Simulation summary

At the HSE06+D3 level, KB$_{6}$ (potassium hexaboride) [Pm-3m, #221] shows a volume of 10.4 Å³/atom.